compound  space group  case  functional  result
(011)-oriented ordered Ba1.5Ca0.5Sn surface  Ibam, no. 72  Sn termination above Ba, from the bulk band edges  r²SCAN  surface electron affinity χ 2.69 eV
ordered Mg0.75Hg0.25Se  Pmn21, no. 31  point defect Se_Hg, in the growth limit that most favours this defect  r²SCAN+rVV10 with HSE06 band edges  formation energy at the VBM for charge state +2 0.50 eV; formation energy at the VBM for charge state +1 0.87 eV; formation energy at the VBM for charge state 0 1.62 eV; formation energy at the VBM for charge state -1 3.63 eV; formation energy at the VBM for charge state -2 5.42 eV
Cs2EuI4  I4/mmm, no. 139  -  r²SCAN+rVV10 shifted to the HSE06 gap  long-wavelength refractive index 1.71; ε_inf 2.92; real part of the complex refractive index at 589 nm 1.75; long-wavelength birefringence 0.007; refractive-index anisotropy at 589 nm 0.016; νd 22
CaPdAgAu  I-4m2  -  r²SCAN  volume-normalized absorption cross section of a small nanosphere in water (400–700 nm) 24 μm²/μm³; volume-normalized absorption cross section of a small nanosphere in water (700–1350 nm) 5.8 μm²/μm³
Ag8Zn2Al  C2/m, no. 12  -  r²SCAN  B0 106 GPa
(11-20)-oriented ordered Mg0.4Zn0.6S0.4Te0.6 surface  R3m, no. 160  4.2-Å-thick slab  GGA-PBEsol  surface formation energy 0.26 J/m^2
C15H18N2O3  P-1, no. 2  -  r²SCAN+rVV10  2p orbital population per N atom (occupied states) 3.1; occupied N 2p band center relative to the valence band maximum -5.89 eV
CdBiSb  C2, no. 5  -  r²SCAN+rVV10  C44 4.3 GPa; C55 4.8 GPa; C66 28.6 GPa; C15 2.6 GPa; C25 2.2 GPa; C35 6.4 GPa